Computed values

With r2SCANh, we obtain for rhombohedral Li3TlCl6 (space group No. 146) a volume of the conventional unit cell (hexagonal axes, Z = 3) of 633.6 Å³ and a volume per atom of 21.12 Å³.
With SevenNet-l3i5+D3(BJ) (machine-learned potential), we obtain for monoclinic MgCdZnO3 (space group No. 11) a volume of the conventional unit cell of 130.1 Å³, a number of formula units Z of 2 and a volume per atom of 10.84 Å³.
With r2SCAN, we obtain for monoclinic NaBi2NbO6 (space group No. 14) a volume of the conventional unit cell of 275.4 Å³, a number of atoms in the cell of 20 and a volume per atom of 13.77 Å³.
With PBEsol, we obtain for Fe2Co5Ni2Pd3 (space group C2/m) a volume of the conventional unit cell (Z = 2) of 281.8 Å³.
With r2SCAN, we obtain for CrIr2 (space group Cm) a volume of the conventional unit cell of 159.7 Å³ and a number of atoms in the cell of 12.
Calculations on zinc-blende cadmium selenide (space group No. 216) with PET-OMat-S (machine-learned potential) yield a volume of the conventional unit cell of 239.2 Å³ and a number of formula units Z of 4.
With r2SCAN, we obtain for tetragonal ReMn3C (space group No. 123) a volume of the conventional unit cell (Z = 1) of 63.70 Å³.
Calculations on trigonal MnPbTeO6 (space group No. 149) with PBEsol (remark: not the ground state) yield a volume of the conventional unit cell of 121.5 Å³ and a number of formula units Z of 1.
Calculations on tetragonal BaNi2PAs (space group No. 107) with LDA yield a volume of the conventional unit cell of 178.6 Å³ and a number of formula units Z of 2.
Calculations on cubic K2YO6I (space group No. 225) with r2SCAN+rVV10 yield a volume of the conventional unit cell (Z = 4) of 549.9 Å³.
With r2SCAN, we obtain for tetragonal ThCoSi (space group No. 129) a volume of the conventional unit cell of 114.4 Å³ and a number of atoms in the cell of 6.
With PBEsol, we obtain for tetragonal TiPdSi (space group No. 129) a volume of the conventional unit cell of 91.16 Å³ and a number of atoms in the cell of 6.
Calculations on tetragonal CuGaAl (space group No. 129) with rVV10 yield a volume of the conventional unit cell of 100.3 Å³ and a number of formula units Z of 2.
Calculations on orthorhombic TaNi3 (space group No. 63) with r2SCAN yield a volume of the conventional unit cell (Z = 8) of 383.4 Å³.
With r2SCAN+rVV10, we obtain for tetragonal MnUNSe (space group No. 129) a volume of the conventional unit cell of 133.2 Å³ and a number of formula units Z of 2.
With r2SCAN+rVV10, we obtain for triclinic C4H26B14N4O26 (space group No. 2) a volume of the conventional unit cell of 640.8 Å³, a number of formula units Z of 1 and a volume per atom of 8.660 Å³.
Calculations on monoclinic CdP2H6I2 (space group No. 14) with r2SCAN+rVV10 yield a volume of the conventional unit cell of 432.1 Å³ and a number of atoms in the cell of 22.
With PBE, we obtain for tetragonal La7Mn2Zn (space group No. 127) a volume of the conventional unit cell (Z = 2) of 604.2 Å³.
With PBEsol, we obtain for tetragonal ordered InP0.5Sb0.5 (space group No. 123) a volume of the conventional unit cell (4 atoms) of 96.59 Å³ and a volume per atom of 24.15 Å³.
With r2SCAN+rVV10, we obtain for triclinic BiHF6 (space group No. 2) a volume of the conventional unit cell of 202.6 Å³ and a number of atoms in the cell of 16.
Calculations on B2 PdCu with MS2 yield a volume of the conventional unit cell of 26.07 Å³ and a number of atoms in the cell of 2.
With vdW-DF3-opt2, we obtain for Zn2Sn2AsSb3 (space group C2) a volume of the conventional unit cell of 483.0 Å³, a number of atoms in the cell of 16 and a volume per atom of 30.18 Å³.
With MACE-MPA-0 (machine-learned potential), we obtain for tetragonal PtZn2Al (space group No. 123) a volume of the conventional unit cell of 57.95 Å³ and a number of atoms in the cell of 4.
Calculations on monoclinic Ba2ZnSi2O7 (space group No. 15) with r2SCAN+U yield a volume of the conventional unit cell (Z = 4) of 714.7 Å³.
Calculations on orthorhombic HfZr2TiN2 (space group No. 38) with PBEsol yield a volume of the conventional unit cell of 175.7 Å³ and a number of formula units Z of 2.
Calculations on monoclinic RbZnIBr2 (space group No. 11) with r2SCAN+rVV10 yield a volume of the conventional unit cell of 365.9 Å³ and a number of atoms in the cell of 10.
With PBEsol, we obtain for BaAu2 (space group Cmmm) a volume of the conventional unit cell (Z = 2) of 163.0 Å³ and a volume per atom of 27.16 Å³.
Calculations on Sr2AlNbO6 (space group P4/mmm) with HSE06 yield a volume of the conventional unit cell (Z = 1) of 119.6 Å³.
With HSE06, we obtain for chalcopyrite zinc germanium arsenide a volume of the conventional unit cell of 364.3 Å³ and a number of atoms in the cell of 16.
With PET-MAD-S 1.6 (machine-learned potential), we obtain for cubic Nb3V (space group No. 225) a volume of the conventional unit cell (Z = 4) of 273.7 Å³.
With r2SCAN+D4, we obtain for orthorhombic DySI (space group No. 59) a volume of the conventional unit cell of 207.3 Å³ and a number of formula units Z of 2.
Calculations on orthorhombic silicon disulfide (space group No. 72) with rev-vdW-DF2 yield a volume of the conventional unit cell of 290.9 Å³ and a number of atoms in the cell of 12.